According to r²SCAN+SOC, VZrCN [R3m] has a calculated VBM–CBM gap of 0.0 eV.
According to PBEsol, Zr3N2 [R3m] has an E_form of -1.5 eV per atom.
At the SOGGA level, SrAg3 [P6_3/mmc] shows an E_form of -0.1 eV per atom.
At the r2SCAN level, MgMn6As4 [P-6m2] shows a slope of ln(magnetic moment) vs. ln(volume) of 0.70 and a bulk modulus (K) of 65.6 GPa.
At the HSE06 level, Na3CoSn3S8 [R-3m] (remark: HSE06's gap comes out well under the semilocal one, so its electrons may have settled in another state) shows a calculated VBM–CBM gap of 0.0 eV.
According to r2SCAN, GeSi2C3 [P3m1] (same cell size and shape as TiSi2C3) has a softest optical mode frequency at q = 0 (negative if unstable) of 117.5 1/cm, a mean electronic dielectric constant ε_∞ of 7.035, a direction-averaged n(0) of 2.652 and a birefringence Δn (n_e − n_o) of 0.070.
According to r2SCAN, B on Al's site next to O on N's site in wurtzite AlN [P63mc] has a pairing energy for B(Al)^{0} + O(N)^{+} → (B(Al)–O(N))^{+} (positive means attraction) of 0.88 eV, a pairing energy for B(Al)^{0} + O(N)^{0} → (B(Al)–O(N))^{0} (positive means attraction) of 1.46 eV and a pairing energy for B(Al)^{0} + O(N)^{-} → (B(Al)–O(N))^{-} (positive means attraction) of 1.43 eV.
According to an index that was given by hand, Nb2FeB2 [P4/mbm] (gap: HSE06, wavelength: 365, period: 100, width: 30, height: 150) (remark: with an index that was given by hand) has a wire-grid PER at 365 nm of 32.5 dB, a wire-grid polarizer transmittance at 365 nm of 67 %, a refractive index n of the film at 365 nm of 2.54 and a film extinction coefficient at 365 nm of 3.05.
According to r2SCAN, TaVPd14 [P4/mmm] has a net spin moment of 0.0 μB/atom.
At the PBEsol+SOC level, MoVS2Se2 [P3m1] (at a pressure of 4 GPa) shows a density of states within about 0.2 eV of the Fermi energy of 0.360 states/eV per atom, a highest spin magnetic moment among all atomic sites of 0.625 μB and a largest single-atom μ_orb (magnitude) of 0.002 μB.
According to r²SCAN+rVV10, TaOBr2Cl [C2/m] (at 300 K) has a cubic anharmonic force as a percentage of the harmonic force at classical thermal displacements of 17, a percentage contribution of four-phonon processes to the scattering of heat-carrying phonons of 16 and a percentage of κ_lat carried by phonon coherences of 4.
At the MACE-MPA-0 (machine-learned potential) level, TaNb2W4Ru [R-3m] (remark: without LO-TO splitting) shows a highest-frequency Γ mode without LO–TO splitting of 219 1/cm.
At the LDA level, a (1 0 0) slab of PdPtGe [I-4m2] (7.9 Å thick film) shows a density of states within about 0.2 eV of the Fermi energy of 0.623 states/eV per atom.
At the r²SCAN+rVV10 level, a (10-10) slab of Y6RhSb2 [P-62m] (top layer Y, then Sb) shows an azimuthally averaged tensile surface stress of -0.4 N/m.
According to r2SCAN, Zr2RuCu [P4/mmm] has a B_0 of 157 GPa.
At the r²SCAN+D3(BJ)-ATM level, a (0 1 0) slab of SrCa2Te3 [Immm] (16.1 Å thick film) shows a surface electron affinity (EA) of 2.7 eV.